Simulation summary

NaPtO$_6$I (P312, trigonal) by HSE06+BSE => energy of the lowest bright exciton 2.538 eV
C$_5$FeO$_5$ (C2/c, monoclinic) by HSE06+BSE => energy of the lowest bright exciton 2.330 eV
fluorite-type SrCl2 (Fm-3m), +2.4% biaxial strain in the (111) plane by G0W0+BSE => energy of the lowest bright exciton 7.163 eV, refractive index at 589 nm with excitons 1.780 [expt.: unstrained SrCl2 (Fm-3m): refractive index = 1.65 (at 589 nm)]
KMgRhCl$_6$ (P312, trigonal), using the RbMgRhCl$_6$ cell parameters by G0W0+BSE => energy of the lowest bright exciton 4.206 eV